Compound, Space group, Theory, Remark, Result
Fe2PtGe, P4/mmm, r2SCAN, -, total spin moment 5.77 μB per formula unit
Na6TiCrO7, Pc, r2SCAN, another spin order may be lower, total magnetic moment 2.00 μB per formula unit
CoFe2O4, Imma, r2SCAN0, -, magnetic moment per formula unit 3.00 μB
V6O11, P-1, r2SCAN+U, -, total magnetic moment 8.00 μB/formula unit
LaSbO3, P2_1/m, r2SCAN, -, magnetic moment per formula unit 0.00 μB
Lu3AlN, Pm-3m, r2SCAN, -, total spin moment per formula unit 0.00 μB
NiO (nickel oxide), Fm-3m, RPBE, not the ground state, total spin moment 1.90 μB/formula unit
MgNi2WN4, I4/mmm, r2SCAN, -, total spin moment 0.00 μB/formula unit
SnTa2MoS6, P6322, r2SCAN+rVV10, -, net moment m per formula unit 0.00 Bohr magnetons
CdVF5, Cmcm, r2SCAN, another spin order may be lower, net moment m per formula unit 2.00 Bohr magnetons
Li2SrCl4, I-42d, r2SCAN, -, magnetic moment 0.00 μB per formula unit
VMnAs2, P-3m1, r2SCAN, -, net moment 4.31 μB/formula unit
Be4P2S, P4_2/nmc, r2SCAN+rVV10, -, total magnetic moment 0.00 μB per formula unit
Ce2SeH4, R-3m, HSE06, another spin order may be lower, magnetic moment 2.00 μB/formula unit
Ca4Mn2As2Se3, P-3m1, r2SCAN+rVV10, -, net magnetic moment 0.00 μB/formula unit
Ni6GaAs, Fm-3m, r2SCAN, the magnetic order is undecided, total magnetic moment per formula unit 0.67 μB
Bi2Te, P-3m1, HSE06+D3, -, net magnetic moment 0.00 μB/formula unit
AgPdNpO6, C2/c, r2SCAN, -, net magnetic moment 1.85 μB/formula unit
LuMn6Se8, Fm-3m, BLYP, not the ground state, magnetic moment 24.52 μB/formula unit
CsNaAsH, P3m1, r2SCAN+rVV10, -, net moment m per formula unit 0.00 Bohr magnetons
CsPd2P2, Cmcm, PBEsol, -, total magnetic moment per formula unit 0.00 μB
GdMgAu2, Fm-3m, PBE, -, net moment m per formula unit 0.00 Bohr magnetons
MnO2, Pnnm, SCAN, -, total magnetic moment per formula unit 0.00 μB
Ti5B8C, R-3m, r2SCAN, -, magnetic moment 0.00 μB/formula unit
CoCu2, C2/m, PBE, another spin order may be lower, total magnetic moment per formula unit 1.62 μB
Rb3FeH6, Fm-3m, PBEsol, another spin order may be lower, total spin moment per formula unit 1.0 μB
Fe2CoPt3, P2/m, r2SCAN, another spin order may be lower, net magnetic moment 9.72 μB/formula unit
NaFeO2 (sodium ferrite), C2/m, AM05, -, net moment m per formula unit 0.00 Bohr magnetons
SrNi2Sn2O7, I4/mmm, r2SCAN+U, -, total spin moment per formula unit 0.00 μB
Sb2S, C2/m, vdW-DF-cx, -, net magnetic moment 0.00 μB per formula unit
CsNa2Ni2F7, I4/mmm, PBE+U, -, magnetic moment 0.00 μB per formula unit
V2FeC2, Cmcm, r2SCAN, -, magnetic moment 2.0 μB per formula unit